According to r2SCAN+rVV10, cubic K (110)/tetragonal SnO$_2$ (100) has a shortest interatomic distance across the interface of 2.53 Å and an interface dipole potential of -3.48 eV.
At the r2SCAN+rVV10 level, Fm-3m NiSi2(110) on P2/c Lu2WO6(001) shows a shortest interatomic distance across the interface of 1.67 Å.
At the r2SCAN+rVV10 level, cubic CoSi$_2$ (110)/cubic Cu$_3$TaS$_4$ (110) shows a shortest interatomic distance across the interface of 2.27 Å and an interface dipole potential of 0.80 eV.
According to r2SCAN+rVV10, trigonal Ti$_2$O (0001)/cubic CdSe (111)A has a shortest interatomic distance across the interface of 2.41 Å and an interface dipole potential of 1.14 eV.